Computed values

Calculations on anti-Ruddlesden-Popper Ca₄OP₂ (103) (top layer half a plane of Ca, then P) with r2SCAN meta-GGA yield a surface energy per unit area of 0.95 J m⁻². Calculations on tetragonal Hf₂NbSn intermetallic in P4/mmm, #123 with r2SCAN meta-GGA yield a bulk modulus B of 133 GPa. With r2SCAN meta-GGA, we obtain for monoclinic Al₂BaGe₂O₈ in P2₁/c, #14 an electron effective mass along a direction 21° from [100] of 0.48 m_0 and an electron effective mass perpendicular to that direction of 0.46 m_0. With HSE06 hybrid DFT, we obtain for monoclinic C₄H₇O₃N in Pc, #7 a calculated electronic band gap of 6.70 eV. With r2SCAN+rVV10, we obtain for orthorhombic cesium rhodium vanadium sulfide (Cs₂RhVS₄) in Fddd, #70 an E(VB) − E(VB−1) in the spin channel of the valence-band maximum of 0.00 eV. Calculations on V_Ge× in tetragonal Cd₂GeP₄Sn in I4̄, #82 (Ge-rich) with r2SCAN meta-GGA (remark: ends as P on Ge's site beside a vacancy of P) yield a change in total magnetization of 0.0 Bohr magnetons. Calculations on a FePd(101) contact to Ta₂O₅(100) with r2SCAN+rVV10 with HSE06 band edges (remark: this method failed a lab check: a barrier's change between two metals on one substrate) yield a Schottky barrier Φn of 0.70 eV and a Schottky barrier Φp of 3.99 eV. With r2SCAN meta-GGA, we obtain for cubic LiYCuIn intermetallic in F4̄3m, #216 a g(EF) of 0.16 per eV per atom. Calculations on cubic lithium silver calcium fluoride (Li₄Ag₃CaF₁₂) in Im3̄, #204 with r2SCAN meta-GGA yield an EFG Vzz (Ca) of 0.00 ×10²¹ V/m², an EFG Vzz (F) of 8.80 ×10²¹ V/m² and an EFG asymmetry parameter η at the F site of 0.05. Calculations on orthorhombic zinc cobalt fluoride (ZnCo₃F₈) in C222, #21 with r2SCAN+U yield a Zn root mean square displacement (1D RMSD) at 298 K of 0.102 Å, a Co root mean square displacement (1D RMSD) at 298 K of 0.097 Å and a F root mean square displacement (1D RMSD) at 298 K of 0.113 Å. Calculations on C32H28MnO10 in P-1 with r2SCAN+rVV10 shifted to the HSE06 gap yield a calculated onset–gap separation (E_onset − E_gap) of 0.32 eV, an E_onset (direct absorption, α = 10/μm) of 3.46 eV, a direct-transition absorption coefficient α(589 nm) of 0.00 per μm and a maximum theoretical PV efficiency for a 0.5-micrometer-thick absorber (direct absorption only) of 4.3 %. With r2SCAN meta-GGA, we obtain for tetragonal BaYPt₂ intermetallic in P4/mmm, #123 a density of states at the Fermi level with spin-orbit coupling of 0.48 per eV per atom. Calculations on hexagonal ZnNi₂Cu₃ intermetallic in P6/mmm, #191 with r2SCAN+rVV10 yield a density of electronic states g(E) within roughly 0.2 eV on either side of the Fermi level of 0.465 states/eV per atom. With r2SCAN meta-GGA, we obtain for rhombohedral manganese copper selenide (Mn₃Cu₃Se₈) in R3̄m, #166 (spins 120° order) (remark: doubtful) an energy relative to the ferromagnetically initialized state of 63.28 meV per Mn atom. Calculations on orthorhombic AsBa₆S₄ in Cmcm, #63 with r2SCAN+rVV10 yield an elastic constant C44 of 14.7 GPa, an elastic constant C55 of 20.5 GPa and an elastic constant C66 of 31.3 GPa. With r2SCAN+rVV10, we obtain for rhombohedral lanthanum palladium selenide (La₂Pd₂Se) in R3̄m, #166 a modulus of rigidity of 24.0 GPa, a Young's modulus E of 65.2 GPa, a Poisson coefficient of 0.36, a density of 7.35 g/cc, a bulk modulus of 75.7 GPa and a universal anisotropy index A^U of 1.5. Calculations on monoclinic AlGa₂P₂Sb in Cm, #8 (on the lattice of Ga2AlP2As) with HSEsol yield a calculated electronic band gap of 1.20 eV. Calculations on orthorhombic HfNb₄In intermetallic in Cmmm, #65 with r2SCAN meta-GGA yield a wavelength at the reflectance minimum of 430 nm and a R at the reflectance dip of 48 %. Calculations on orthorhombic potassium barium cerium sulfide (K₂BaCeS₄) in Imma, #74 with r2SCAN+rVV10 yield a conduction-band effective mass of 23.00 m_0. Calculations on NiAl(110) on LaScO3(001) (orthorhombic perovskite structure) with r2SCAN+rVV10 (remark: this method failed a lab check: a work of adhesion's change between two substrates) yield an ideal work of separation (W_sep) of 1.57 J m⁻², an adhesion work (no more than twice the surface energy of the metal) of 1.57 J m⁻² and a θc of 102 deg. With r2SCAN meta-GGA, we obtain for Cs2RbKI4 in Cmmm a density of 3.454 g/cc, an average distance from each atom to its closest neighbor of 3.747 Å, a lattice parameter a of 10.69 Å, a length of lattice vector b of 15.11 Å, a unit-cell parameter c of 5.344 Å and an average distance d_avg from Rb to the 6 nearest atoms of 3.837 Å. Calculations on monoclinic Cl₆HTl₂V in P2₁/c, #14 with HSE06 hybrid DFT yield a calculated electronic band gap of 2.52 eV. With r2SCAN meta-GGA, we obtain for Ba2YAlO5 in P21/c a r.m.s. amplitude of vibration of aluminum parallel to the a axis at 298 K of 0.067 Å, a r.m.s. amplitude of vibration of aluminum parallel to the b axis at 298 K of 0.067 Å, an rms displacement of Al along c at 298 K of 0.069 Å, a r.m.s. amplitude of vibration of oxygen parallel to the a axis at 298 K of 0.099 Å, a r.m.s. amplitude of vibration of oxygen parallel to the b axis at 298 K of 0.107 Å and an rms displacement of O along c at 298 K of 0.103 Å. Calculations on triclinic AgAlAsAuS₄ in P1, #1 with r2SCAN meta-GGA yield an elastic Debye temperature θD of 209.6 K.